DFT results

Task: estimate the DFT-PBEsol result for MgBe₂Se₃ (space group Cc).
Answer: average volume per atom 20 Å^3/atom

Task: estimate the r²SCAN+U result for CoMn₂SiO₄ (space group Cm) (temperature: 300 K).
Answer: 50% quantile of the κL-weighted phonon frequency distribution 57 cm-1 and 90% quantile of the κL-weighted phonon frequency distribution 164 cm-1

Q: What does DFT-r2SCAN give for the (112̄2) facet of Ca₄Mg₃H₁₄ (space group P6̄2m)?
A: The γ_surf is 0.7 J m⁻².

Task: estimate the DFT-r2SCAN result for Sc₂ZrMoO₈ (space group Cmmm).
Answer: modulus of rigidity 91.6 GPa, modulus of elasticity in tension 238 GPa, Poisson coefficient 0.30, mass per unit volume 4.67 g cm⁻³, bulk modulus B 189 GPa and universal anisotropy index A^U 2.0

Q: What does DFT-r2SCAN give for Na₄SrBi₂ (space group R3̄m)?
A: The computed Kane parameter Ep for the transition across the lowest direct bandgap is 3.66 eV.

Task: estimate the DFT-r2SCAN result for Pd₄BBi (space group C2/c).
Answer: 400–700 nm absorption cross section per volume of a sphere in water in the small-particle limit 19 μm²/μm³ and 700–1350 nm absorption cross section per volume of a sphere in water in the small-particle limit 4.8 μm²/μm³

Q: What does DFT-r2SCAN give for Ba₄Bi₃F₁₇ (space group P1)?
A: The elastic stiffness C45 is 0.0 GPa, the elastic stiffness C46 is 3.0 GPa and the elastic stiffness C56 is 2.4 GPa.

Task: estimate the r²SCAN+rVV10 result for Pt₂SnSe₆ (space group C2/m).
Answer: elastic stiffness C46 5.4 GPa

Task: estimate the DFT-PBEsol result for ZrSiGe2O8 (space group Immm) (at 5 GPa).
Answer: average volume per atom 10 Å^3/atom

Q: What does r²SCAN+rVV10 give for Tl₃YSe₃ (space group P2₁/m)?
A: The energy above the hull (EAH) is 8 meV per atom, the atomisation energy per atom is 3.88 eV atom⁻¹, the mass per unit volume is 7.11 g cm⁻³ and the formation energy E_f calculated with spin–orbit coupling (SOC) is -1.041 eV atom⁻¹.

Q: What does HISS give for TaTi3C2Si2 (space group Pmm2)?
A: The average volume per atom is 14 Å^3/atom.

Q: What does vdW-DF-cx give for TiNb₄ (space group C2/m)?
A: The near-Fermi-level density of states (DOS, window half-width ≈ 0.2 eV) is 1.459 states/eV per atom.